Computed values

formula & symmetry & case & theory & remark & result & experiment \\
\hline
Bi2 Mg1 O4 & C2/m, no. 12 & Sm substitutional on Bi (Sm(Bi)) & r²SCAN with HSE06 band edges & - & unpaired electrons outside 4f shells (charge +1) 1; unpaired electrons outside 4f shells (charge 0) 0.00 & - \\
H6 La1 Li1 Rb2 & Fm3̄m, no. 225 & - & HSE & - & volume 18 Å³/atom & - \\
Na2TcBr6 & P21/c & - & r²SCAN+rVV10 shifted to the HSE06 gap & - & onset of direct absorption at 1 per μm 2.86 eV; computed onset above band gap 0.14 eV; onset of direct absorption at 10 per μm 2.98 eV; direct absorption at 589 nm 0.00 per μm; efficiency of an ideal solar cell 0.5 μm thick by direct absorption 6.1 % & - \\
InAl3N4 & Cm & at 600 K & r²SCAN & - & cubic forces at classical thermal displacements percent of harmonic 19; four phonon percent of heat carrying phonons scattering 6; tunnelling percent of conductivity 1 & - \\
Ag3 Ba2 Cu1 Sb4 & P4̄m2, no. 115 & - & r²SCAN+rVV10 & - & states at Fermi level with spin-orbit coupling 0.32 per eV per atom & - \\
CaCu5-type LaNi5 & P6/mmm & (10-10) surface, ending in LaNi over Ni & r²SCAN & - & work function 3.1 eV & LaNi5 (phase not stated): work function 3.47 eV (1200 to 1450 K, thermionic, at maximum emission current, thermionic emission) \\
CsErCdTe3 & Cmcm & Mg on Er's site, in the growth that favours it most & r²SCAN+rVV10 with HSE06 band edges & further charges may be stable & formation energy with Fermi level in mid gap -0.06 eV & - \\
B2 PtAl & Pm3̄m, no. 221 & - & GGA-PBEsol & - & density of states within about 0.2 eV of the Fermi level 0.337 states/eV per atom; mean Fermi velocity 9.355 10⁵ m/s & - \\
F3 In1 Mn1(100) surface & C2/m, no. 12 & 10.8 Å thick & GGA-PBEsol & not the ground state & surface electron affinity 2.9 eV & - \\
Mg1 P2 & P4₃2₁2, no. 96 & Se substitutional on P (Se(P)), Wyckoff position 8b at (0.02, 0.02, 0.63) & r²SCAN with HSE06 band edges & - & emission width at 300 K (hole capture at charge 0) 0.47 eV & - \\
BaMgIn3 & I-4m2 & +1% biaxial strain in the (001) plane & SevenNet-0 (machine-learned potential) & without LO-TO splitting & highest zone-center phonon frequency 166 cm-1 & - \\
Na3AlCr2S6 & C2/m & - & r²SCAN & - & energy above hull 10 meV/atom; cohesive energy 3.94 eV/atom; density 3.04 g/cm³ & - \\
scandium(0001)/tantalum hemicarbide (011̄2) & - & - & r²SCAN+rVV10 & - & work of separation 3.68 J/m²; work of adhesion (at most twice the metal's surface energy) 3.00 J/m²; contact angle 0 degrees; spacing 1.77 Å & - \\
Ag1 Cr4 S8 Zn1 & F4̄3m, no. 216 & - & r²SCAN & - & shear modulus 24.8 GPa; Young's modulus 68.2 GPa; Poisson ratio 0.37; density 4.14 g/cm³; hydrostatic bulk modulus 90.6 GPa; universal anisotropy index 0.23 & - \\
La2 Se3 & P2₁/m, no. 11 & - & HSE & - & computed smallest direct gap 2.233 eV & La2 Se3 (I-43d): band gap 2.3 eV \\
LuCo₀.₇₅V₀.₂₅O₃ & Pnma, no. 62 & chemically disordered alloy & r²SCAN+U & - & mean sizes of spin moments in atomic spheres (Co) 0.17 μB; mean sizes of spin moments in atomic spheres (V) 1.25 μB & - \\
Mn1 O4 Rh1 & P2₁/c, no. 14 & - & r²SCAN+U & - & plasma frequency 1.03 eV; rms Fermi velocity 1.83 ×10⁵ m/s; resistivity times mean free path 92.7 ×10⁻¹⁶ Ω m²; lowest plasma frequency 0.70 eV; highest plasma frequency 1.27 eV; resistivity times mean free path along best axis 64.6 ×10⁻¹⁶ Ω m² & - \\
Al3 H12 Li1 Mg1 & P2₁/c, no. 14 & - & r²SCAN & - & strongest infrared line 654 cm-1; strongest infrared line's intensity 1912 km/mol; total infrared intensity 20494 km/mol; highest polar longitudinal frequency 2024 cm-1 & - \\
Ag2Au3Zn2 & C2/m & - & r²SCAN & - & states at Fermi level with spin-orbit coupling 0.25 per eV per atom & - \\
Ni2GaS3 & Cc & (010) surface, 16.2 Å film & vdW-DF3-opt2 & doubtful: it includes the strain energy of another functional's geometry & surface energy 0.8 J/m2 & - \\
Mo1 O6 Ta2(310) surface & C2/m, no. 12 & outermost layer Mo, subsurface O (out of TaO), O, O, Ta (out of TaO) and O & r²SCAN & - & surface energy 1.1 J/m2 & - \\
hexagonal GaN & - & Cu substitutional on Ga (Cu(Ga)) & HSE & - & zero phonon line (electron capture at charge 0) 2.08 eV; relaxation energy (electron capture at charge 0) 0.41 eV; mean phonon energy (electron capture at charge 0) 67 meV; lower bound on the Huang Rhys factor (electron capture at charge 0) 6.1; classical barrier to nonradiative capture (electron capture at charge 0) 1.70 eV; emission peak if radiative (electron capture at charge 0) 1.67 eV & - \\
Ti4GaSnN2 & P-6m2 & - & r²SCAN & - & states at the Fermi level per eV per atom of its element (Ti 3d) 0.83; states at the Fermi level per eV per atom of its element (Ga 4s) 0.009; states at the Fermi level per eV per atom of its element (Ga 4p) 0.16; states at the Fermi level per eV per atom of its element (Sn 5s) 0.018; states at the Fermi level per eV per atom of its element (Sn 5p) 0.16; states at the Fermi level per eV per atom of its element (N 2p) 0.049 & - \\
MgGaVO4 & P41 & - & r²SCAN+U & - & electron mass (along c) 15 m_e & - \\
Ag1 As1 Mg1 O4 & I4̄, no. 82 & Sr substitutional on Ag (Sr(Ag)), reservoirs: phases into which the host would decompose & r²SCAN with HSE06 band edges & further charges may be stable & formation energy with Fermi level at valence band top (charge +1) -0.57 eV & - \\
Na3RhH6 & Pnma & - & r²SCAN shifted to the HSE06 gap & - & refractive index at long wavelengths 1.81; electronic permittivity 3.27; refractive index at 589 nm 1.86; birefringence at long wavelengths 0.025; birefringence at 589 nm 0.031; Abbe number 24 & - \\
Ca2TiO4 & Pnma & Ti on Ca's site, site 4a at 0 0 0 & r²SCAN with HSE06 band edges & further charges may be stable & zero phonon line (hole capture at charge +1) 3.02 eV; relaxation energy (hole capture at charge +1) 0.97 eV; mean phonon energy (hole capture at charge +1) 72 meV; lower bound on the Huang Rhys factor (hole capture at charge +1) 13.6; classical barrier to nonradiative capture (hole capture at charge +1) 1.08 eV; emission peak if radiative (hole capture at charge +1) 2.05 eV & - \\
TlSrTeI & R3m & - & r²SCAN+rVV10 & - & electron mass (in the ab plane) 1.1 m_e; electron mass (along c) 3.2 m_e & - \\
Ga4 Mn5 V1 & P4/mmm, no. 123 & - & r²SCAN & - & bulk modulus 83 GPa & - \\
Al6 B3 F1 Fe3 Na1 O30 Si6 & R3m, no. 160 & - & r²SCAN+U & - & formation energy -2.9 eV/atom & - \\
HgZn2SeTe2 & Imm2 & +0.5% uniaxial strain along [010] & HSE & - & lowest optical phonon at the zone centre (negative if imaginary) 31.03 cm⁻¹ & - \\
Ca4 Ir2 Zn3 & C2/m, no. 12 & - & r²SCAN & - & states at the Fermi level per eV per atom of its element (Ca 3d) 0.37; states at the Fermi level per eV per atom of its element (Ir 5d) 0.33; states at the Fermi level per eV per atom of its element (Zn 3d) 0.011 & - \\